| formula | symmetry | system | theory | paramagnet's largest lasting local moment along one axis by DMFT [μB] | largest instantaneous local moment along one axis by DMFT [μB] |
|---|---|---|---|---|---|
| Li4Ti9O20 | I41/a | double counting: following, bands: pbesol, kelvin: 600 | PBEsol+DMFT at 600 K with no U on the anions, paramagnetic | 0.07 | 1.30 |